- silver sesquioxide (Ag₂O₃) [Fdd2], (100)-oriented surface, on: anion: r²SCAN adsorption energy of atomic hydrogen on a surface anion -2.14 eV